Simulation summary

Task: estimate the r2SCAN with HSE06 band edges result for antisite zinc on the germanium sublattice in orthorhombic ZnGeN2 (Pna21, No. 33).
Answer: zero-phonon line energy E_ZPL for capture of a hole by the defect with charge -2 1.72 eV, structural relaxation energy after a defect of charge -2 captures a hole 0.22 eV, peak photon energy emitted if hole capture by the -2 charge state is radiative 1.50 eV and PL band width W(300 K) for hole capture by the -2 state 0.25 eV